Computed values

Calculations on Ti2Mo2N3 in I4/mmm with r2SCAN+SOC yield an enthalpy of formation of -1.2 eV/atom.
With r2SCAN+rVV10, we obtain for monoclinic Rb2BaGeBr6 in No. 14 an enthalpy of formation of -1.7 eV/atom.
Calculations on orthorhombic Y2Se in No. 63 with r2SCAN+rVV10 yield an enthalpy of formation of -1.3 eV/atom.
Calculations on BN in P-6m2 with HSEsol yield an enthalpy of formation of -1.4 eV/atom. Measurements on BN (phase not stated) find a formation enthalpy of -60.1 kcal/mol (298 K, mean of calorimetric and equilibrium measurements).
Calculations on rhombohedral MgPb4SSe4 in No. 160 with AM05 (remark: doubtful: it includes the strain energy of another functional's geometry) yield an enthalpy of formation of -0.5 eV/atom.
Calculations on MgPb2Hg2Te5 in Imm2 with PET-OMat-S (machine-learned potential) yield an enthalpy of formation of -0.3 eV/atom.
Calculations on KLaZr2O6 in Imm2 with BEEF-vdW yield an enthalpy of formation of -3.3 eV/atom.
With DFT-PBEsol, we obtain for hexagonal SrAgSi in No. 194 an enthalpy of formation of -0.3 eV/atom.
With DFT-r2SCAN, we obtain for tetragonal Sr2Pd4SnSb3 in No. 115 an enthalpy of formation of -0.8 eV/atom.
With DFT-r2SCAN, we obtain for tetragonal NpOsPN in No. 129 an enthalpy of formation of -1.1 eV/atom.
With DFT-PBEsol, we obtain for tetragonal Na2TeCl4Br2 in No. 139 an enthalpy of formation of -1.0 eV/atom.
Calculations on trigonal ErTmO2(CN2) in No. 156 with DFT-r2SCAN yield an enthalpy of formation of -2.5 eV/atom.